GGA-PBEsol predicts that tetragonal TiTaSi [P4/nmm] has a conventional cell volume of 91.53 Å³ and a number of atoms in the cell of 6. LDA predicts that GaAlN2 [P-4m2] has a unit cell volume of 85.51 Å³, a number of atoms in the cell of 8 and a volume per atom of 10.69 Å³. GGA-PBE gives ZrWSb2O2 [Cm] a unit-cell volume (Z = 4) of 535.7 Å³ and a volume per atom of 22.32 Å³. LDA predicts that Rh2O3(II)-type In₂O₃ has a volume of the conventional unit cell of 244.0 Å³ and a number of atoms in the cell of 20. optB86b-vdW predicts that A15 V₃Ir has a unit cell volume (8 atoms) of 107.4 Å³. rVV10 gives C8H6Br4 [P-1] a cell volume V of 258.2 Å³, a number of atoms in the cell of 18 and a volume per atom of 14.34 Å³. HSE06 gives trigonal Mg₂PbH₆ [P-31m] a cell volume (Z = 1) of 113.8 Å³. MACE-MPA-0 (machine-learned potential) predicts that monoclinic InAlGa₂O₆ [Cm] has a unit cell volume of 228.9 Å³ and a number of atoms in the cell of 20. HSE06 predicts that triclinic Ba₂Se₃ [P-1] has a cell volume (5 atoms) of 170.6 Å³ and a volume per atom of 34.13 Å³. r²SCAN gives tetragonal Ti₂Ir₉Zn [P4/mmm] a cell volume (12 atoms) of 170.8 Å³ and a volume per atom of 14.23 Å³. SevenNet-l3i5 (machine-learned potential) predicts that fergusonite LuTaO₄ [C2/c] has a cell volume (Z = 4) of 288.1 Å³. PET-OMat-S (machine-learned potential) gives rhombohedral MgHgZn₂Te₄ [R3m] a unit cell volume (hexagonal axes) of 782.0 Å³ and a number of formula units Z of 3. GGA-PBE predicts that Tl3TiF6 [Fm-3m] has a cell volume V (Z = 4) of 808.7 Å³. r²SCAN gives Mn4Rh7Ge6 [Im-3m] a unit cell volume (34 atoms) of 510.0 Å³. HSE06 gives tetragonal NiPt₅Fe₂ [I4/mmm] a cell volume (16 atoms) of 229.3 Å³. GGA-PBE predicts that trigonal SnGeSi₂O₈ [P3] has a unit cell volume (12 atoms) of 220.1 Å³.